Simulation summary

[r²SCAN + SOC] C16H8Cl2Cu2N4O2 (P-1, triclinic), hole transport (remark: The undoped crystal's own electrons and holes change the coefficient by 10 μV/K or more up to 10¹⁹ per cm³ at 300 K, up to 10²⁰ at 600 K and up to 10²¹ at 900 K, and the second set's often at heavier doping and lower temperature too. Those values hang on the gap, and on giving electrons and holes the same relaxation time. r2SCAN usually makes a gap too narrow. HSE06 gives these bands a gap of 0.80 eV; The holes are so heavy that they may hop rather than move in bands, which the calculation assumes): thermopower at 300 K for a doping level of 1e+19 cm⁻³ = 350 μV/K, thermopower at 300 K for a doping level of 1e+20 cm⁻³ = 340 μV/K, thermopower at 300 K for a doping level of 1e+21 cm⁻³ = 139 μV/K
[HSE06 + SOC] tin sulfide SnS2 (R-3m, rhombohedral), n-type conduction: thermopower at 300 K for a doping level of 1e+18 cm⁻³ = -554 μV/K, thermopower at 300 K for a doping level of 1e+19 cm⁻³ = -356 μV/K, thermopower at 300 K for a doping level of 1e+20 cm⁻³ = -167 μV/K, thermopower at 300 K for a doping level of 1e+21 cm⁻³ = -31 μV/K